Simulation summary

DFT-PBEsol gives CoRu2Cu in P4/mmm a unit cell volume (4 atoms) of 48.57 Å³.
DFT-PBEsol predicts that CaAgTeF in P4/nmm has a cell volume (Z = 2) of 160.7 Å³ and a volume per atom of 20.09 Å³.
HISS gives delafossite CuInO2 in R-3m a unit cell volume (hexagonal axes, 12 atoms) of 161.7 Å³.
MACE-MPA-0 (machine-learned potential) predicts that AlGaPBi in Cc has a volume of the conventional unit cell (16 atoms) of 420.1 Å³.
DFT-r2SCAN predicts that Ni5AlSi2 in Pbam has a unit-cell volume of 173.4 Å³ and a number of atoms in the cell of 16.
r2SCAN+U gives CuMgMn3O8 in C2/m a cell volume V of 285.2 Å³ and a number of formula units Z of 2.
r2SCAN+D4 predicts that Bi4O4Se3 in I4mm has a conventional cell volume (Z = 2) of 600.2 Å³.
DFT-r2SCAN predicts that Cd2SiS4 in I-4 has a cell volume V of 325.5 Å³ and a number of formula units Z of 2.
DFT (LDA) gives ZrMn6GaSn5 in P-6m2 a volume of the conventional unit cell (13 atoms) of 205.3 Å³ and a volume per atom of 15.79 Å³.
PBEsol+D3 gives Ga6P5As in P3m1 a cell volume V of 248.2 Å³ and a number of formula units Z of 1.
DFT-r2SCAN gives Mg4CdO5 in C2/m a volume of the conventional unit cell (20 atoms) of 202.1 Å³ and a volume per atom of 10.11 Å³.
MS2 gives zinc-blende ZnTe a volume of the unit cell (8 atoms) of 222.9 Å³.
DFT-HSE06 gives Cs2MnO2 in I4/mmm a conventional cell volume of 279.8 Å³ and a number of atoms in the cell of 10.
DFT-HSE06 gives VGaF6 in R-3 a conventional cell volume (hexagonal axes, 24 atoms) of 306.8 Å³.
DFT-r2SCAN gives Y5Mg24 in I-43m a unit cell volume of 1419 Å³ and a number of atoms in the cell of 58.
DFT-HSE06 gives Zr2NiGeSi in C2/m a cell volume V (20 atoms) of 325.7 Å³.